With r²SCAN, we obtain for monoclinic Zn<sub>3</sub>LiRbO<sub>4</sub> [#8] a main component V<sub>zz</sub> of the EFG tensor at Rb of 1.20 ×10²¹ V/m², a quadrupole asymmetry parameter for rubidium of 0.35, an unsigned quadrupole coupling constant (QCC) of Rb of 3.86 MHz, a frequency of the uppermost Rb NQR line of 1.97 MHz, a main component V<sub>zz</sub> of the EFG tensor at Li of 0.29 ×10²¹ V/m² and a quadrupole asymmetry parameter for lithium of 0.44.
Calculations on monoclinic Tl<sub>2</sub>UO<sub>8</sub>Te<sub>2</sub> [#14] with r²SCAN+rVV10 yield a main component V<sub>zz</sub> of the EFG tensor at U of 69.8 ×10²¹ V/m² and a quadrupole asymmetry parameter for uranium of 0.05.
With r²SCAN, we obtain for tetragonal Pd<sub>6</sub>NbTe [#123] a main component V<sub>zz</sub> of the EFG tensor at Nb of 0.54 ×10²¹ V/m², a quadrupole asymmetry parameter for niobium of 0.00, an unsigned quadrupole coupling constant (QCC) of Nb of 4.14 MHz, a frequency of the uppermost Nb NQR line of 0.690 MHz, a main component V<sub>zz</sub> of the EFG tensor at Te of -2.13 ×10²¹ V/m² and a quadrupole asymmetry parameter for tellurium of 0.00.
Calculations on orthorhombic NbAuCs<sub>2</sub>S<sub>4</sub> [#70] with r²SCAN+rVV10 yield a main component V<sub>zz</sub> of the EFG tensor at Cs of 6.00 ×10²¹ V/m², a quadrupole asymmetry parameter for cesium of 0.99, an unsigned quadrupole coupling constant (QCC) of Cs of 0.497 MHz, a frequency of the uppermost Cs NQR line of 0.095 MHz, a main component V<sub>zz</sub> of the EFG tensor at Nb of -2.67 ×10²¹ V/m² and a quadrupole asymmetry parameter for niobium of 0.89.
Calculations on FeCe₃Tl₃Se₈ [#166] with r²SCAN+rVV10 yield a main component V<sub>zz</sub> of the EFG tensor at Tl of -7.81 ×10²¹ V/m², a quadrupole asymmetry parameter for thallium of 0.08, a main component V<sub>zz</sub> of the EFG tensor at Fe of -0.19 ×10²¹ V/m² and a quadrupole asymmetry parameter for iron of 0.00.
Calculations on rhombohedral Pd<sub>2</sub>Ni<sub>3</sub>CuTe<sub>8</sub> [#160] with r²SCAN yield a main component V<sub>zz</sub> of the EFG tensor at Cu of -0.45 ×10²¹ V/m², a quadrupole asymmetry parameter for copper of 0.03, an unsigned quadrupole coupling constant (QCC) of Cu of 2.37 MHz, a frequency of the uppermost Cu NQR line of 1.19 MHz, a main component V<sub>zz</sub> of the EFG tensor at Ni of -1.98 ×10²¹ V/m² and a quadrupole asymmetry parameter for nickel of 0.24.
With r²SCAN+U, we obtain for Mg2FeTa2O8 [C2/c] a main component V<sub>zz</sub> of the EFG tensor at Ta of 16.1 ×10²¹ V/m², a quadrupole asymmetry parameter for tantalum of 0.39, an unsigned quadrupole coupling constant (QCC) of Ta of 1231 MHz and a frequency of the uppermost Ta NQR line of 260 MHz.
With r²SCAN, we obtain for orthorhombic ZnCa [#62] a main component V<sub>zz</sub> of the EFG tensor at Ca of 1.68 ×10²¹ V/m², a quadrupole asymmetry parameter for calcium of 0.86, an unsigned quadrupole coupling constant (QCC) of Ca of 1.65 MHz, a frequency of the uppermost Ca NQR line of 0.327 MHz, a main component V<sub>zz</sub> of the EFG tensor at Zn of -3.76 ×10²¹ V/m² and a quadrupole asymmetry parameter for zinc of 0.53.
With r²SCAN, we obtain for rhombohedral AlTlK<sub>2</sub>F<sub>6</sub> [#148] a main component V<sub>zz</sub> of the EFG tensor at K of 1.09 ×10²¹ V/m², a quadrupole asymmetry parameter for potassium of 0.00, an unsigned quadrupole coupling constant (QCC) of K of 1.59 MHz, a frequency of the uppermost K NQR line of 0.794 MHz, a main component V<sub>zz</sub> of the EFG tensor at Tl of 5.67 ×10²¹ V/m² and a quadrupole asymmetry parameter for thallium of 0.00.
Calculations on CuAu2InO6 [C2/c] with r²SCAN+U+rVV10 yield a main component V<sub>zz</sub> of the EFG tensor at Cu of -13.4 ×10²¹ V/m², a quadrupole asymmetry parameter for copper of 0.14, an unsigned quadrupole coupling constant (QCC) of Cu of 71.4 MHz, a frequency of the uppermost Cu NQR line of 35.8 MHz, a main component V<sub>zz</sub> of the EFG tensor at In of 19.4 ×10²¹ V/m² and a quadrupole asymmetry parameter for indium of 0.28.
With r²SCAN, we obtain for triclinic CaUO<sub>8</sub>Se<sub>2</sub> [#2] a main component V<sub>zz</sub> of the EFG tensor at Ca of -2.40 ×10²¹ V/m², a quadrupole asymmetry parameter for calcium of 0.94, an unsigned quadrupole coupling constant (QCC) of Ca of 2.37 MHz, a frequency of the uppermost Ca NQR line of 0.460 MHz, a main component V<sub>zz</sub> of the EFG tensor at U of 87.5 ×10²¹ V/m² and a quadrupole asymmetry parameter for uranium of 0.17.
Calculations on Sc10In3Bi3 [P-62m] with r²SCAN yield a main component V<sub>zz</sub> of the EFG tensor at In of 11.5 ×10²¹ V/m², a quadrupole asymmetry parameter for indium of 0.35, an unsigned quadrupole coupling constant (QCC) of In of 215 MHz, a frequency of the uppermost In NQR line of 35.5 MHz, a main component V<sub>zz</sub> of the EFG tensor at Bi of 24.6 ×10²¹ V/m² and a quadrupole asymmetry parameter for bismuth of 0.05.